Q: What does r2SCAN+rVV10 give for a-Se-Ge-As (36 at.% Ge and 20 at.% As, balance Se) (remark: a learned potential made the glass; this method failed its lab check; its conductivities tend to be low)?
A: The thermal conductivity (Allen-Feldman, 600 K) is 0.183 W m-1 K-1.

Task: estimate the r2SCAN+rVV10 result for amorphous aluminum zirconium oxide (Zr/(Al+Zr) = 0.39) (remark: a learned potential made the glass; this method failed its lab check; its conductivities tend to be low).
Answer: thermal conductivity (Allen-Feldman, 600 K) 1.43 W m-1 K-1

Task: estimate the r2SCAN+rVV10 result for amorphous hafnium silicon magnesium oxide (Si/(Hf+Si+Mg) = 0.18, Mg/(Hf+Si+Mg) = 0.08) (remark: a learned potential made the glass; this method failed its lab check; its conductivities tend to be low).
Answer: thermal conductivity (Allen-Feldman, 600 K) 0.869 W m-1 K-1

Q: What does r2SCAN+rVV10 give for amorphous aluminum titanium lanthanum oxide (Ti/(Al+Ti+La) = 0.29, La/(Al+Ti+La) = 0.1) (remark: a learned potential made the glass; this method failed its lab check; its conductivities tend to be low)?
A: The thermal conductivity (Allen-Feldman, 600 K) is 1.48 W m-1 K-1.

Q: What does r2SCAN+rVV10 give for a-Te-Si-Ge (37 at.% Si and 23 at.% Ge, balance Te) (remark: a learned potential made the glass; this method failed its lab check; its conductivities tend to be low)?
A: The thermal conductivity (Allen-Feldman, 600 K) is 0.161 W m-1 K-1.

Task: estimate the r2SCAN+rVV10 result for a-InGeTe<sub>3</sub> (remark: a learned potential made the glass; this method failed its lab check; its conductivities tend to be low).
Answer: thermal conductivity (Allen-Feldman, 600 K) 0.144 W m-1 K-1

Q: What does r2SCAN+rVV10 give for a-Te-As-Ge-Se (27 at.% As, 19 at.% Ge and 14 at.% Se, balance Te) (remark: a learned potential made the glass; this method failed its lab check; its conductivities tend to be low)?
A: The thermal conductivity (Allen-Feldman, 100 K) is 0.123 W m-1 K-1, the thermal conductivity (Allen-Feldman, 150 K) is 0.128 W m-1 K-1, the thermal conductivity (Allen-Feldman, 200 K) is 0.130 W m-1 K-1, the thermal conductivity (Allen-Feldman, 250 K) is 0.131 W m-1 K-1, the thermal conductivity (Allen-Feldman, 400 K) is 0.133 W m-1 K-1 and the thermal conductivity (Allen-Feldman, 500 K) is 0.133 W m-1 K-1.

Q: What does r2SCAN+rVV10 give for amorphous In11Te89 (remark: a learned potential made the glass; this method failed its lab check; its conductivities tend to be low)?
A: The thermal conductivity (Allen-Feldman, 100 K) is 0.126 W m-1 K-1, the thermal conductivity (Allen-Feldman, 150 K) is 0.130 W m-1 K-1, the thermal conductivity (Allen-Feldman, 200 K) is 0.132 W m-1 K-1, the thermal conductivity (Allen-Feldman, 250 K) is 0.133 W m-1 K-1, the thermal conductivity (Allen-Feldman, 400 K) is 0.134 W m-1 K-1 and the thermal conductivity (Allen-Feldman, 500 K) is 0.134 W m-1 K-1.

Q: What does r2SCAN+rVV10 give for an amorphous solid of 43.1% SiO2, 56.9% PbO by moles (remark: a learned potential made the glass; this method failed its lab check; its conductivities tend to be low)?
A: The thermal conductivity (Allen-Feldman, 600 K) is 0.450 W m-1 K-1.

Q: What does r2SCAN+rVV10 give for amorphous lanthanum tantalum aluminum oxide (Ta/(La+Ta+Al) = 0.31, Al/(La+Ta+Al) = 0.25) (remark: a learned potential made the glass; this method failed its lab check; its conductivities tend to be low)?
A: The thermal conductivity (Allen-Feldman, 100 K) is 0.364 W m-1 K-1, the thermal conductivity (Allen-Feldman, 150 K) is 0.492 W m-1 K-1, the thermal conductivity (Allen-Feldman, 200 K) is 0.587 W m-1 K-1, the thermal conductivity (Allen-Feldman, 250 K) is 0.654 W m-1 K-1, the thermal conductivity (Allen-Feldman, 400 K) is 0.765 W m-1 K-1 and the thermal conductivity (Allen-Feldman, 500 K) is 0.800 W m-1 K-1.

Task: estimate the r2SCAN+rVV10 result for a-Te-Ge (47 at.% Ge, balance Te) (remark: a learned potential made the glass; this method failed its lab check; its conductivities tend to be low).
Answer: thermal conductivity (Allen-Feldman, 100 K) 0.156 W m-1 K-1, thermal conductivity (Allen-Feldman, 150 K) 0.163 W m-1 K-1, thermal conductivity (Allen-Feldman, 200 K) 0.165 W m-1 K-1, thermal conductivity (Allen-Feldman, 250 K) 0.167 W m-1 K-1, thermal conductivity (Allen-Feldman, 400 K) 0.168 W m-1 K-1 and thermal conductivity (Allen-Feldman, 500 K) 0.169 W m-1 K-1

Task: estimate the r2SCAN+rVV10 result for amorphous lanthanum strontium zirconium hafnium oxide (Sr/(La+Sr+Zr+Hf) = 0.35, Zr/(La+Sr+Zr+Hf) = 0.17, Hf/(La+Sr+Zr+Hf) = 0.08) (remark: a learned potential made the glass; this method failed its lab check; its conductivities tend to be low).
Answer: thermal conductivity (Allen-Feldman, 600 K) 0.785 W m-1 K-1

Task: estimate the r2SCAN+rVV10 result for amorphous Zr oxynitride with 45% N (remark: a learned potential made the glass; this method failed its lab check; its conductivities tend to be low).
Answer: thermal conductivity (Allen-Feldman, 100 K) 0.513 W m-1 K-1, thermal conductivity (Allen-Feldman, 150 K) 0.722 W m-1 K-1, thermal conductivity (Allen-Feldman, 200 K) 0.869 W m-1 K-1, thermal conductivity (Allen-Feldman, 250 K) 0.971 W m-1 K-1, thermal conductivity (Allen-Feldman, 400 K) 1.13 W m-1 K-1 and thermal conductivity (Allen-Feldman, 500 K) 1.18 W m-1 K-1

Task: estimate the r2SCAN+rVV10 result for amorphous As18Se82 (remark: a learned potential made the glass; this method failed its lab check; its conductivities tend to be low).
Answer: thermal conductivity (Allen-Feldman, 600 K) 0.143 W m-1 K-1

Q: What does r2SCAN+rVV10 give for amorphous aluminum hafnium oxide (Hf/(Al+Hf) = 0.29) (remark: a learned potential made the glass; this method failed its lab check; its conductivities tend to be low)?
A: The thermal conductivity (Allen-Feldman, 100 K) is 0.401 W m-1 K-1, the thermal conductivity (Allen-Feldman, 150 K) is 0.618 W m-1 K-1, the thermal conductivity (Allen-Feldman, 200 K) is 0.794 W m-1 K-1, the thermal conductivity (Allen-Feldman, 250 K) is 0.928 W m-1 K-1, the thermal conductivity (Allen-Feldman, 400 K) is 1.16 W m-1 K-1 and the thermal conductivity (Allen-Feldman, 500 K) is 1.24 W m-1 K-1.

Task: estimate the r2SCAN+rVV10 result for a-As-S-Te (35 at.% S and 25 at.% Te, balance As) (remark: a learned potential made the glass; this method failed its lab check; its conductivities tend to be low).
Answer: thermal conductivity (Allen-Feldman, 600 K) 0.145 W m-1 K-1

Q: What does r2SCAN+rVV10 give for amorphous B68Na17P15 oxide (remark: a learned potential made the glass; this method failed its lab check; its conductivities tend to be low)?
A: The thermal conductivity (Allen-Feldman, 600 K) is 0.904 W m-1 K-1.

Task: estimate the r2SCAN+rVV10 result for amorphous C58Si32B10 at 2.629 g/cm³ (remark: a learned potential made the glass; this method failed its lab check; its conductivities tend to be low).
Answer: thermal conductivity (Allen-Feldman, 100 K) 0.501 W m-1 K-1, thermal conductivity (Allen-Feldman, 150 K) 0.804 W m-1 K-1, thermal conductivity (Allen-Feldman, 200 K) 1.02 W m-1 K-1, thermal conductivity (Allen-Feldman, 250 K) 1.18 W m-1 K-1, thermal conductivity (Allen-Feldman, 400 K) 1.42 W m-1 K-1 and thermal conductivity (Allen-Feldman, 500 K) 1.49 W m-1 K-1

Task: estimate the r2SCAN+rVV10 result for amorphous hafnium tantalum aluminum oxide (Hf<sub>0.77</sub>Ta<sub>0.17</sub>Al<sub>0.06</sub>O<sub>2.055</sub>) (remark: a learned potential made the glass; this method failed its lab check; its conductivities tend to be low).
Answer: thermal conductivity (Allen-Feldman, 600 K) 0.984 W m-1 K-1

Task: estimate the r2SCAN+rVV10 result for amorphous indium hafnium oxide (In<sub>0.92</sub>Hf<sub>0.08</sub>O<sub>1.54</sub>) (remark: a learned potential made the glass; this method failed its lab check; its conductivities tend to be low).
Answer: thermal conductivity (Allen-Feldman, 600 K) 0.915 W m-1 K-1

Q: What does r2SCAN+rVV10 give for amorphous zirconium silicon yttrium oxide (Si/(Zr+Si+Y) = 0.29, Y/(Zr+Si+Y) = 0.24) (remark: a learned potential made the glass; this method failed its lab check; its conductivities tend to be low)?
A: The thermal conductivity (Allen-Feldman, 100 K) is 0.437 W m-1 K-1, the thermal conductivity (Allen-Feldman, 150 K) is 0.602 W m-1 K-1, the thermal conductivity (Allen-Feldman, 200 K) is 0.717 W m-1 K-1, the thermal conductivity (Allen-Feldman, 250 K) is 0.797 W m-1 K-1, the thermal conductivity (Allen-Feldman, 400 K) is 0.928 W m-1 K-1 and the thermal conductivity (Allen-Feldman, 500 K) is 0.970 W m-1 K-1.

Task: estimate the r2SCAN+rVV10 result for amorphous Si30Sn27Ga23In20 oxide (remark: a learned potential made the glass; this method failed its lab check; its conductivities tend to be low).
Answer: thermal conductivity (Allen-Feldman, 600 K) 0.771 W m-1 K-1

Q: What does r2SCAN+rVV10 give for amorphous zinc gallium indium zirconium oxide (Ga/(Zn+Ga+In+Zr) = 0.29, In/(Zn+Ga+In+Zr) = 0.22, Zr/(Zn+Ga+In+Zr) = 0.19) (remark: a learned potential made the glass; this method failed its lab check; its conductivities tend to be low)?
A: The thermal conductivity (Allen-Feldman, 600 K) is 0.949 W m-1 K-1.

Q: What does r2SCAN+rVV10 give for amorphous zinc magnesium gallium tungsten oxide (Mg/(Zn+Mg+Ga+W) = 0.21, Ga/(Zn+Mg+Ga+W) = 0.07, W/(Zn+Mg+Ga+W) = 0.07) (remark: a learned potential made the glass; this method failed its lab check; its conductivities tend to be low)?
A: The thermal conductivity (Allen-Feldman, 100 K) is 0.431 W m-1 K-1, the thermal conductivity (Allen-Feldman, 150 K) is 0.566 W m-1 K-1, the thermal conductivity (Allen-Feldman, 200 K) is 0.656 W m-1 K-1, the thermal conductivity (Allen-Feldman, 250 K) is 0.718 W m-1 K-1, the thermal conductivity (Allen-Feldman, 400 K) is 0.812 W m-1 K-1 and the thermal conductivity (Allen-Feldman, 500 K) is 0.840 W m-1 K-1.